Q: What does r2SCAN+U give for InCrF$_6$ in R$\bar{3}$, #148?
A: The C$_V$ at 50 K is 29.6 J/(mol K), the C$_V$ at 100 K is 76.8 J/(mol K), the C$_V$ at 200 K is 136.0 J/(mol K), the C$_V$ at 298 K is 163.2 J/(mol K), the C$_V$ at 600 K is 188.8 J/(mol K) and the C$_V$ at 1000 K is 195.2 J/(mol K).

Q: What does r2SCAN+rVV10 give for LaScTe2 in R3m?
A: The energy above the convex hull is 38 meV/atom, the E$_{coh}$ per atom is 4.93 eV/atom, the electronic DOS g(E$_F$) is 0.44 per eV per atom, the unenhanced Sommerfeld coefficient γ is 4.12 mJ/(mol K²), the density is 6.22 g/cm^3 and the spin-orbit-corrected formation energy per atom is -1.557 eV/atom.